Calculated properties

We ran r²SCAN on Mn3Si in I4/mmm and found that its conventional cell volume (8 atoms) is 96.24 Å³.

When Ti4O5 in I4/m is calculated with PBEsol, the unit cell volume (Z = 2) is 176.1 Å³.

We ran r²SCAN on ZnPt2PdMg2Sc2 in P-4m2 and found that its cell volume (8 atoms) is 134.7 Å³.

When Si5C3 in P3m1 is calculated with MACE-MPA-0 (machine-learned potential), the cell volume V (8 atoms) is 97.59 Å³.

When Cd31RuO16Te16 in C2 is calculated with r²SCAN, the unit cell volume is 3030 Å³, the number of atoms in the cell is 128 and the volume per atom is 23.67 Å³.

We ran MACE-MPA-0 (machine-learned potential) on ZrTiGe in I4/mmm and found that its unit cell volume is 221.7 Å³ and its number of formula units Z is 4.

We ran r2SCAN+rVV10 on Mn2Mg2CsAs3 in P4mm and found that its volume of the unit cell is 199.4 Å³ and its number of formula units Z is 1.

We ran r2SCAN+rVV10 on InNaCs2Br6 in Fm-3m and found that its cell volume V is 1348 Å³ and its number of formula units Z is 4.

When Mg2BeTeSeS in Cm is calculated with PBEsol, the volume of the unit cell (24 atoms) is 566.7 Å³ and the volume per atom is 23.61 Å³.

When Cd3Sr2I10 in P-3m1 is calculated with HSE06+D3, the volume of the unit cell (Z = 1) is 561.1 Å³ and the volume per atom is 37.41 Å³.

When TeSe3O8 in C2 is calculated with PBEsol, the unit cell volume (24 atoms) is 340.0 Å³.

When Mo3V2Zr in P2/m is calculated with SevenNet-0 (machine-learned potential), the unit-cell volume is 96.42 Å³, the number of formula units Z is 1 and the volume per atom is 16.07 Å³.

When LiO (lithium peroxide) in P-6m2 is calculated with r²SCAN, the unit-cell volume is 32.46 Å³ and the number of atoms in the cell is 4.

We ran RPBE on ZnMgBr4 in Cmmm and found that its unit cell volume is 359.2 Å³ and its number of formula units Z is 2.

When CaC2 (calcium carbide) in I4/mmm is calculated with r²SCAN, the unit cell volume (6 atoms) is 95.57 Å³.

When KNb3O8 (potassium triniobate) in Cmcm is calculated with r2SCAN+D3, the unit cell volume is 716.2 Å³ and the number of atoms in the cell is 48.

When Rb2Sc2Bi2Se in I4/mmm is calculated with optB88-vdW, the unit cell volume is 488.7 Å³, the number of atoms in the cell is 14 and the volume per atom is 34.91 Å³.

When Co2RbF7 in P2/c is calculated with r2SCAN+U, the cell volume is 275.8 Å³ and the number of formula units Z is 2.

When GaAl5Ag9 in R3 is calculated with PET-OMAD-S (machine-learned potential), the unit-cell volume (hexagonal axes, Z = 3) is 791.3 Å³ and the volume per atom is 17.59 Å³.

We ran r2SCAN+rVV10 on UCuCsTe4 in P21/m and found that its unit cell volume (Z = 2) is 466.5 Å³ and its volume per atom is 33.32 Å³.

When AuNaH2O2 in Pm is calculated with PBEsol, the volume of the unit cell (Z = 1) is 64.58 Å³.

We ran r²SCAN on K2B12F12 (potassium dodecafluoro-closo-dodecaborate) in C2/c and found that its volume of the unit cell (104 atoms) is 1331 Å³.

When Hf2Te in C2/m is calculated with vdW-DF-cx, the cell volume V (24 atoms) is 558.7 Å³.

We ran r²SCAN on FePt in Pm-3m (remark: not the ground state) and found that its cell volume V (2 atoms) is 28.37 Å³ and its volume per atom is 14.18 Å³.

When SnCaGeF6 in Cc is calculated with PBE, the unit cell volume is 984.6 Å³, the number of formula units Z is 4 and the volume per atom is 27.35 Å³.

When Zn2Sr4N2AsP in Pm is calculated with r²SCAN, the unit cell volume is 222.3 Å³ and the number of atoms in the cell is 10.

When PuAcTl2O6 in C2/m is calculated with r2SCAN+U, the unit cell volume (Z = 2) is 352.6 Å³.

When AgS in C2/m is calculated with r²SCAN, the cell volume V (8 atoms) is 156.0 Å³.

When AuSn2SiAs3 in Pbam is calculated with r2SCAN+rVV10, the unit cell volume is 654.4 Å³ and the number of formula units Z is 4.

When HgMg7Te8 in Pm is calculated with PBEsol, the volume of the conventional unit cell is 536.7 Å³, the number of atoms in the cell is 16 and the volume per atom is 33.54 Å³.

When TiSbSe2Te2 in Pm is calculated with optB88-vdW (remark: doubtful: it relaxed to a cell whose proportions differ from the given one's by over 8%), the cell volume V is 174.1 Å³, the number of atoms in the cell is 6 and the volume per atom is 29.02 Å³.

We ran PET-OMAD-S (machine-learned potential) on RuMo2Nb3 in P4/mmm and found that its unit-cell volume (6 atoms) is 96.13 Å³.